Task: estimate the Boltzmann equation in PET-MAD, on a structure that the potential relaxed and DFT didn't result for silver gold rhodium sulfide (Ag2AuRhS4) (P2/m, no. 10) (temperature: 300).
Answer: directionally averaged lattice contribution to the thermal conductivity at 300 K (MLFF + BTE) 6.10 W/(m K), lattice thermal conductivity along the most conductive direction at 300 K from the Boltzmann transport equation with a machine-learned potential 9.13 W/(m K), LTC in the most thermally resistive direction at 300 K from the phonon Boltzmann equation with MLIP force constants 3.45 W/(m K), κ_L,max/κ_L,min at 300 K (MLIP, BTE) 2.65, orientation-averaged phonon thermal conductivity at 300 K excluding phonon-isotope scattering (BTE with MLIP force constants) 6.16 W/(m K) and mean frequency-normalised phonon linewidth at 300 K from MLIP-based Boltzmann transport 1.30 %

Task: estimate the Boltzmann equation in PET-MAD, on a structure that the potential relaxed and DFT didn't result for magnesium cadmium sulfide (MgCd3S4) (P-43m, no. 215) (temperature: 300).
Answer: directionally averaged lattice contribution to the thermal conductivity at 300 K (MLFF + BTE) 8.71 W/(m K), lattice thermal conductivity along the most conductive direction at 300 K from the Boltzmann transport equation with a machine-learned potential 8.71 W/(m K), LTC in the most thermally resistive direction at 300 K from the phonon Boltzmann equation with MLIP force constants 8.71 W/(m K), κ_L,max/κ_L,min at 300 K (MLIP, BTE) 1.00, orientation-averaged phonon thermal conductivity at 300 K excluding phonon-isotope scattering (BTE with MLIP force constants) 8.94 W/(m K) and mean frequency-normalised phonon linewidth at 300 K from MLIP-based Boltzmann transport 1.75 %